Calculated properties

We ran r²SCAN on Ni6GeAs [P4/mmm] and found that its unit-cell volume (Z = 1) is 88.80 Å³.
We ran LDA on Cu2Ga2SSe3 [#5] and found that its unit-cell volume is 328.7 Å³, its number of formula units Z is 2 and its volume per atom is 20.54 Å³.
When trigonal GST is calculated with r2SCAN+D4, the unit-cell volume (Z = 1) is 270.4 Å³.
We ran PET-MAD-S 1.6 (machine-learned potential) on the Sr-Zn-Pt-Sn compound SrZnPt2Sn [#119] and found that its unit-cell volume is 215.1 Å³, its number of atoms in the cell is 10 and its volume per atom is 21.51 Å³.
We ran r²SCAN on BaGe3O9Zr [#188] and found that its unit-cell volume (Z = 2) is 440.2 Å³.
We ran BLYP on CdHg4S5 (cadmium mercury sulfide) [#160] and found that its unit-cell volume (hexagonal axes) is 860.6 Å³ and its number of formula units Z is 3.
We ran PET-MAD-S 1.6 (machine-learned potential) on GeP3 [R-3m] and found that its unit-cell volume (hexagonal axes) is 429.1 Å³ and its number of formula units Z is 6.
We ran r²SCAN on Zr2OsPdSb2 (zirconium osmium palladium antimonide) [#122] and found that its unit-cell volume is 511.7 Å³ and its number of atoms in the cell is 24.
When BaLaH5 [C2/c] is calculated with r²SCAN, the unit-cell volume is 454.5 Å³ and the number of atoms in the cell is 28.
We ran r²SCAN on Be8LaN8NaSr2 [#89] and found that its unit-cell volume is 229.8 Å³, its number of atoms in the cell is 20 and its volume per atom is 11.49 Å³.
When MoPd2Ir [Cmcm] is calculated with optB86b-vdW, the unit-cell volume (16 atoms) is 236.2 Å³.
When RaSrO2 (radium strontium oxide) [#166] is calculated with r²SCAN, the unit-cell volume (hexagonal axes, Z = 3) is 242.1 Å³.
When B3AsSb2 [P3m1] is calculated with PBE, the unit-cell volume is 203.0 Å³, the number of formula units Z is 2 and the volume per atom is 16.91 Å³.
When TiTaC2 [R-3m] is calculated with r²SCAN, the unit-cell volume (hexagonal axes, Z = 3) is 127.8 Å³.
When the Zr-Cd compound Zr2Cd [#139] is calculated with LDA, the unit-cell volume (6 atoms) is 124.6 Å³.
When PbGe2S6 [Fdd2] is calculated with PBEsol, the unit-cell volume (Z = 8) is 1950 Å³.
When the Li-In compound LiIn2 [#63] is calculated with r²SCAN, the unit-cell volume (Z = 4) is 271.2 Å³.
When bismuth telluroiodide [#156] is calculated with r2SCAN+D3, the unit-cell volume (Z = 1) is 115.8 Å³.
We ran r²SCAN on the Ba-Rh-Zn compound BaRh2Zn [#166] and found that its unit-cell volume (hexagonal axes, Z = 3) is 282.2 Å³.
We ran PBE+D3(BJ) on In3S8Sb3Se [#8] and found that its unit-cell volume (30 atoms) is 697.0 Å³.
When BST50 [#8] is calculated with MACE-MPA-0 (machine-learned potential), the unit-cell volume (20 atoms) is 258.0 Å³.
When AlSb [F-43m] is calculated with rVV10, the unit-cell volume (8 atoms) is 245.7 Å³ and the volume per atom is 30.71 Å³.
We ran HSE06 on In2Ga2AlP5 [Imm2] and found that its unit-cell volume is 447.8 Å³ and its number of formula units Z is 2.
When PbCrO4 [P21/c] is calculated with LDA, the unit-cell volume (24 atoms) is 329.8 Å³.
We ran r²SCAN on alpha-Ge2Hg3K2S8 and found that its unit-cell volume (Z = 4) is 1591 Å³.
When MgPd2Ag [P4/mmm] is calculated with MACE-MPA-0 (machine-learned potential), the unit-cell volume is 65.36 Å³ and the number of atoms in the cell is 4.
We ran PBEsol on BrCs2F3Pd [#38] and found that its unit-cell volume (Z = 2) is 357.9 Å³.
When Mo3Rh5 [Amm2] is calculated with MACE-MPA-0 (machine-learned potential), the unit-cell volume is 232.1 Å³, the number of formula units Z is 2 and the volume per atom is 14.51 Å³.
When BaZrS3 [I4/mcm] is calculated with r²SCAN, the unit-cell volume (20 atoms) is 501.3 Å³.
We ran r2SCAN+U+rVV10 on iron(III) bromide [#167] and found that its unit-cell volume (hexagonal axes) is 610.8 Å³ and its number of atoms in the cell is 24.
We ran PBEsol on YCd2Si2 [P-3m1] and found that its unit-cell volume (5 atoms) is 108.1 Å³.
When beta-GaInO3 is calculated with PBEsol, the unit-cell volume (20 atoms) is 247.5 Å³.